GdNiO2 (R-3m)
functional: PBEsol+DMFT
maximum PM-phase persistent d-shell moment: 1.030 μB
maximum instantaneous local moment of a d shell: 1.171 μB

Fe2CoB2 (iron cobalt boride) (#71)
functional: PBEsol+DMFT
maximum PM-phase persistent d-shell moment: 0.916 μB
maximum instantaneous local moment of a d shell: 1.941 μB
quasiparticle mass enhancement 1/Z: 2.079